Within r2SCAN, CaMn2Bi2 (P-3m1, no. 164) is found to have a unit cell volume of 140.9 Å³ and a number of atoms in the cell of 5. Y6Mg5Sn (Cmmm, no. 65) was studied in r2SCAN, where its unit cell volume equals 652.8 Å³ and its number of atoms in the cell equals 24. Ba5Ta4O15 (P-3m1) was studied in r²SCAN+rVV10, where its unit cell volume equals 340.8 Å³, its number of formula units Z equals 1 and its volume per atom equals 14.20 Å³. Sc2IrNi2Pt (C2/c, no. 15) was studied in PBEsol, where its unit cell volume equals 357.6 Å³ and its number of formula units Z equals 4. Au5NiP (P4/mmm, no. 123) was studied in r2SCAN, where its unit cell volume equals 118.7 Å³ and its number of atoms in the cell equals 7. Within r2SCAN, Ni4Pb3Si (P21/m, no. 11) is found to have a unit cell volume (Z = 2) of 275.4 Å³. Within PBEsol, La2Al4SnSi3 (Amm2, no. 38) is found to have a unit cell volume of 404.1 Å³ and a number of formula units Z of 2. Within PET-OMat-S (machine-learned potential), Sn4GePb3 (Pmm2) is found to have a unit cell volume (8 atoms) of 300.0 Å³.